BaPt₂Cu₂Au (Cccm, No. 66) by r2SCAN+rVV10 -> volume of the conventional unit cell 446.7 Å³, number of atoms in the cell 24
Ruddlesden-Popper Sr₃Cr₂O₇ by r2SCAN+U -> volume of the conventional unit cell 294.2 Å³, number of atoms in the cell 24
CaCu₂Zn₂B (P4/mmm, No. 123) by TPSS -> volume of the conventional unit cell 89.99 Å³, number of atoms in the cell 6
CrMoO₆ (P4/mbm, No. 127) by r2SCAN -> volume of the conventional unit cell 194.6 Å³, number of formula units Z 2
Pb₃HfTi₂O₉ (Cmmm, No. 65) by r2SCAN -> volume of the conventional unit cell 385.6 Å³, number of atoms in the cell 30
BaPdSn₃ (I4mm, No. 107) by PET-OMat-S (machine-learned potential) -> volume of the conventional unit cell (Z = 2) 280.0 Å³, volume per atom 28.00 Å³
BaBe2As2 (I4/mmm) by PBEsol -> volume of the conventional unit cell (Z = 2) 192.1 Å³
MgRh2Si2 (I4/mmm) by r2SCAN -> volume of the conventional unit cell 155.4 Å³, number of atoms in the cell 10, volume per atom 15.54 Å³
V₂F (Fmmm, No. 69) by PET-MAD-S 1.6 (machine-learned potential) -> volume of the conventional unit cell (12 atoms) 144.9 Å³
GdPt (Pnma) by BEEF-vdW -> volume of the conventional unit cell (Z = 4) 188.2 Å³
Hg₄S₂SeTe (P3m1, No. 156) by r2SCAN -> volume of the conventional unit cell (8 atoms) 233.3 Å³
Li2NiO2 (P-3m1) by PBEsol -> volume of the conventional unit cell (5 atoms) 41.05 Å³
HfNbO4 (R-3m) by PET-OMat-S (machine-learned potential) -> volume of the conventional unit cell (hexagonal axes, Z = 3) 194.2 Å³
RuCo2Ni3Al6 (P2/m) by PBEsol -> volume of the conventional unit cell (12 atoms) 142.3 Å³
CdSeO₄ (Pmn2₁, No. 31) by PET-OMat-S (machine-learned potential) -> volume of the conventional unit cell (12 atoms) 173.7 Å³, volume per atom 14.47 Å³
Al₄GaAs₅ (I4̄, No. 82) by GFN1-xTB (tight binding) -> volume of the conventional unit cell 442.6 Å³, number of atoms in the cell 20, volume per atom 22.13 Å³
NbPd₃Te₃ (C2/m, No. 12) by r2SCAN+rVV10 -> volume of the conventional unit cell 599.5 Å³, number of atoms in the cell 28
LaAuTe₂ (Pnnm, No. 58) by PET-OMat-S (machine-learned potential) -> volume of the conventional unit cell 283.7 Å³, number of formula units Z 2, volume per atom 35.46 Å³
tetragonal TlSe (I4/mcm, No. 140) by LDA -> volume of the conventional unit cell 417.1 Å³, number of formula units Z 8
MgZnHg₂SeTe₃ (Pmm2, No. 25) by PBEsol -> volume of the conventional unit cell 246.9 Å³, number of formula units Z 1
Tl₂Pb₂ZrO₅ (C2/m, No. 12) by r2SCANh -> volume of the conventional unit cell 358.0 Å³, number of atoms in the cell 20
MnNi₁₂Ag₃ (P4/mmm, No. 123) by PET-OMat-S (machine-learned potential) -> volume of the conventional unit cell 193.9 Å³, number of formula units Z 1
tetragonal BaWO₄ by LDA -> volume of the conventional unit cell (Z = 4) 378.9 Å³
CsAgF₅ (P4/nmm, No. 129) by r2SCAN+rVV10 -> volume of the conventional unit cell (14 atoms) 254.8 Å³
SrAuNiZn (R3m, No. 160) by r2SCAN -> volume of the conventional unit cell (hexagonal axes, Z = 3) 260.6 Å³
TiW3 (P4/mmm) by OFR2 -> volume of the conventional unit cell (Z = 1) 62.49 Å³
CsCl-type FeRh by r2SCAN -> volume of the conventional unit cell 26.80 Å³, number of atoms in the cell 2, volume per atom 13.40 Å³
Pt3AgSn4 (P-3m1) by r2SCAN -> volume of the conventional unit cell 167.8 Å³, number of formula units Z 1, volume per atom 20.97 Å³
VNbO₄ (Cmmm, No. 65) by PET-OMat-S (machine-learned potential) -> volume of the conventional unit cell (12 atoms) 139.5 Å³
Cs₂SnF₆ (P3̄m1, No. 164) by HSE06 -> volume of the conventional unit cell (Z = 1) 181.7 Å³
TiZrGe (Cmcm, No. 63) by PBEsol -> volume of the conventional unit cell 214.4 Å³, number of formula units Z 4, volume per atom 17.86 Å³
Ti2Pt2SiGe (P-4m2) by MACE-MPA-0 (machine-learned potential) -> volume of the conventional unit cell 105.3 Å³, number of formula units Z 1